First-principles data

Crystal; Symmetry; Functional; Result
Ag2O6STe; Cm; rev-vdW-DF2; "volume of the conventional unit cell (Z = 2) 317.4 Å³; volume per atom 15.87 Å³"
GaAl3O6; Cm; MACE-MPA-0 (machine-learned potential); "cell volume 198.2 Å³; number of atoms in the cell 20; volume per atom 9.911 Å³"